Computed values

formula	functional	remark	volumetric mass density [g/cm^3]	energy of formation ΔE_f [eV atom⁻¹]
a-Co0.68Y0.22B0.1	r2SCAN meta-GGA	a learned potential made the glass	6.948	-0.013